Computed values

According to DFT (r2SCAN), Fe₄CoPdNi₂ (space group I4mm) has a unit cell volume of 190.9 Å³ and a number of atoms in the cell of 16.